First-principles data

## Fe3Ir in P4/mmm
PBEsol+DMFT results
highest long-lived on-site d-electron moment in the paramagnetic (PM) phase: 2.291 μ_B
largest instantaneous d-electron local moment: 2.609 μ_B

## YFe2C6 in P-31m
PBEsol+DMFT results
remark: doubtful: the cell's symmetry or starting geometry may have kept it from a lower structure
highest long-lived on-site d-electron moment in the paramagnetic (PM) phase: 0.547 μ_B
largest instantaneous d-electron local moment: 1.840 μ_B

## Sc2RuIr in Cmmm
PBEsol+DMFT results
highest long-lived on-site d-electron moment in the paramagnetic (PM) phase: 0.056 μ_B
largest instantaneous d-electron local moment: 1.421 μ_B
quasiparticle mass enhancement factor m*/m_b: 1.042

## ZrWMoN2 in Cc
PBEsol+DMFT results
highest long-lived on-site d-electron moment in the paramagnetic (PM) phase: 0.092 μ_B
largest instantaneous d-electron local moment: 1.718 μ_B

## Ta3NiPt in Fmm2
PBEsol+DMFT results
highest long-lived on-site d-electron moment in the paramagnetic (PM) phase: 0.042 μ_B
largest instantaneous d-electron local moment: 1.034 μ_B
quasiparticle mass enhancement factor m*/m_b: 1.052

## O6Rh2Sr in No. 162
PBEsol+DMFT results
highest long-lived on-site d-electron moment in the paramagnetic (PM) phase: 0.479 μ_B
largest instantaneous d-electron local moment: 1.544 μ_B
quasiparticle mass enhancement factor m*/m_b: 1.339

## AlCoMn2 in No. 216
PBEsol+DMFT results
highest long-lived on-site d-electron moment in the paramagnetic (PM) phase: 3.163 μ_B
largest instantaneous d-electron local moment: 3.418 μ_B

## MnNi2V in No. 139
PBEsol+DMFT results
highest long-lived on-site d-electron moment in the paramagnetic (PM) phase: 2.128 μ_B
largest instantaneous d-electron local moment: 2.772 μ_B

## AlPdTiZn in No. 216
PBEsol+DMFT results
highest long-lived on-site d-electron moment in the paramagnetic (PM) phase: 0.200 μ_B
largest instantaneous d-electron local moment: 1.680 μ_B
quasiparticle mass enhancement factor m*/m_b: 1.180

## gamma''-FeN
PBEsol+DMFT results
highest long-lived on-site d-electron moment in the paramagnetic (PM) phase: 0.286 μ_B
largest instantaneous d-electron local moment: 1.826 μ_B
quasiparticle mass enhancement factor m*/m_b: 1.415

## ZnNi3S4 in P-43m
PBEsol+DMFT results
highest long-lived on-site d-electron moment in the paramagnetic (PM) phase: 0.182 μ_B
largest instantaneous d-electron local moment: 1.094 μ_B
quasiparticle mass enhancement factor m*/m_b: 1.427

## Nb2Re7 in P-3m1
PBEsol+DMFT results
highest long-lived on-site d-electron moment in the paramagnetic (PM) phase: 0.077 μ_B
largest instantaneous d-electron local moment: 1.676 μ_B
quasiparticle mass enhancement factor m*/m_b: 1.013

## CoP2W(11-20) surface in No. 194, film 4.9 angstroms in thickness
PBEsol+DMFT results
highest long-lived on-site d-electron moment in the paramagnetic (PM) phase: 0.251 μ_B
largest instantaneous d-electron local moment: 1.380 μ_B
quasiparticle mass enhancement factor m*/m_b: 1.266

## BaNNbO2 in No. 99
PBEsol+DMFT results
highest long-lived on-site d-electron moment in the paramagnetic (PM) phase: 0.000 μ_B
largest instantaneous d-electron local moment: 1.461 μ_B

## CrSb2Zr6 in No. 189, uniaxial ε_[1-100] = -1.5%, ε_⊥ = 0
PBEsol+DMFT results
highest long-lived on-site d-electron moment in the paramagnetic (PM) phase: 0.441 μ_B
largest instantaneous d-electron local moment: 2.076 μ_B
quasiparticle mass enhancement factor m*/m_b: 1.083

## Cr7S8 in No. 12, lattice parameters set to Cr7Se8 values
PBEsol+DMFT results
highest long-lived on-site d-electron moment in the paramagnetic (PM) phase: 3.872 μ_B
largest instantaneous d-electron local moment: 4.013 μ_B

## 3R-NbS2 in R3m
PBEsol+DMFT results
highest long-lived on-site d-electron moment in the paramagnetic (PM) phase: 0.251 μ_B
largest instantaneous d-electron local moment: 1.690 μ_B
quasiparticle mass enhancement factor m*/m_b: 1.182

## RuO2 in P42/mnm, +6.75% shear strain between [100] and [001]
PBEsol+DMFT results
highest long-lived on-site d-electron moment in the paramagnetic (PM) phase: 0.675 μ_B
largest instantaneous d-electron local moment: 1.673 μ_B
quasiparticle mass enhancement factor m*/m_b: 1.692

## BaSrMnSbO6 in F-43m
PBEsol+DMFT results
highest long-lived on-site d-electron moment in the paramagnetic (PM) phase: 3.835 μ_B
largest instantaneous d-electron local moment: 3.942 μ_B

## TiTaFeCo in F-43m
PBEsol+DMFT results
highest long-lived on-site d-electron moment in the paramagnetic (PM) phase: 0.660 μ_B
largest instantaneous d-electron local moment: 1.784 μ_B
quasiparticle mass enhancement factor m*/m_b: 1.878

## AlFeMn2 in No. 99
PBEsol+DMFT results
highest long-lived on-site d-electron moment in the paramagnetic (PM) phase: 2.947 μ_B
largest instantaneous d-electron local moment: 3.307 μ_B

## Co2Cu2Ti in No. 166
PBEsol+DMFT results
highest long-lived on-site d-electron moment in the paramagnetic (PM) phase: 0.344 μ_B
largest instantaneous d-electron local moment: 1.645 μ_B
quasiparticle mass enhancement factor m*/m_b: 1.528

## Sr2MnWO6 in P21/c, +1.6% biaxial strain in the (100) plane
PBEsol+DMFT results
remark: not the ground state
highest long-lived on-site d-electron moment in the paramagnetic (PM) phase: 4.810 μ_B
largest instantaneous d-electron local moment: 4.830 μ_B

## B20 NiSi, palladium dopant on a silicon site, site fraction 1/16
PBEsol+DMFT results
highest long-lived on-site d-electron moment in the paramagnetic (PM) phase: 0.035 μ_B
largest instantaneous d-electron local moment: 0.972 μ_B

## MnAg5Al in P4/mmm
PBEsol+DMFT results
highest long-lived on-site d-electron moment in the paramagnetic (PM) phase: 3.851 μ_B
largest instantaneous d-electron local moment: 3.907 μ_B

## NbSnTa in No. 107
PBEsol+DMFT results
highest long-lived on-site d-electron moment in the paramagnetic (PM) phase: 0.015 μ_B
largest instantaneous d-electron local moment: 1.733 μ_B
quasiparticle mass enhancement factor m*/m_b: 1.055

## Ti6PdIn in Pm-3, Co substituting for Pd, 1 in 4
PBEsol+DMFT results
highest long-lived on-site d-electron moment in the paramagnetic (PM) phase: 0.263 μ_B
largest instantaneous d-electron local moment: 1.677 μ_B

## CoGaLuO4 in No. 8, under 3 GPa
PBEsol+DMFT results
highest long-lived on-site d-electron moment in the paramagnetic (PM) phase: 2.860 μ_B
largest instantaneous d-electron local moment: 2.886 μ_B

## FePdTe4 in No. 10
PBEsol+DMFT results
highest long-lived on-site d-electron moment in the paramagnetic (PM) phase: 0.688 μ_B
largest instantaneous d-electron local moment: 1.749 μ_B
quasiparticle mass enhancement factor m*/m_b: 1.498

## Mn4SnO8 in C2/m
PBEsol+DMFT results
remark: not the ground state
highest long-lived on-site d-electron moment in the paramagnetic (PM) phase: 3.916 μ_B
largest instantaneous d-electron local moment: 3.994 μ_B

## CMn6N2 in No. 162, neutral nitrogen self-interstitial, 27 atoms/cell
PBEsol+DMFT results
highest long-lived on-site d-electron moment in the paramagnetic (PM) phase: 2.275 μ_B
largest instantaneous d-electron local moment: 2.864 μ_B

## NbW in No. 65, under 10 GPa
PBEsol+DMFT results
highest long-lived on-site d-electron moment in the paramagnetic (PM) phase: 0.000 μ_B
largest instantaneous d-electron local moment: 1.705 μ_B
quasiparticle mass enhancement factor m*/m_b: 1.042